Computed values

[DFT-PBEsol] K2PtIBr3 [Amm2] (remark: doubtful): static dielectric constant κ = 6.2
[r²SCAN + SOC] Ag₂Al₂SeTe₃ [C2, No. 5], free holes: S (300 K, doping 1e+18 cm⁻³) = 420 uV/K, S (300 K, doping 1e+19 cm⁻³) = 236 uV/K, S (300 K, doping 1e+20 cm⁻³) = 114 uV/K, S (300 K, doping 1e+21 cm⁻³) = 58 uV/K